Calculated properties

crystal	symmetry	method	result
Cu6 O32 Re1 Ru1 V8	No. 12	r2SCAN+U+rVV10	volume of the conventional unit cell (Z = 2) 1003 Å³
In1 Nb1 O8 P2	No. 12	PET-OMAD-S (machine-learned potential)	unit cell volume (24 atoms) 376.8 Å³